{"formula": "Sr2Cu2TiSe5", "sg": "C2/m", "xc": "MACE-MPA-0 (machine-learned potential)", "volume [Å³/atom]": 23.4}